DFT results

Ca(OH)2/ZrSSe bilayer was studied in r²SCAN+rVV10, where its binding energy per unit area equals 12.2 meV/Å^2, its d_interlayer equals 2.37 Å and its interfacial dipole step ΔV equals -0.228 eV.

Within r²SCAN+rVV10, GaS/PtSe2 bilayer is found to have a binding energy per unit area of 13.14 meV/Å^2, a d_interlayer of 3.499 Å and an interfacial dipole step ΔV of -0.079 eV.

InOCl/HfSe3 bilayer was studied in r²SCAN+rVV10, where its binding energy per unit area equals 11.1 meV/Å^2, its d_interlayer equals 3.46 Å and its interfacial dipole step ΔV equals -0.00433 eV.

Within r²SCAN+rVV10, SnS2/phosphorene bilayer (remark: unreliable, as it has next to no gap) is found to have a binding energy per unit area of 15.6 meV/Å^2, a d_interlayer of 3.40 Å and an interfacial dipole step ΔV of 0.113 eV.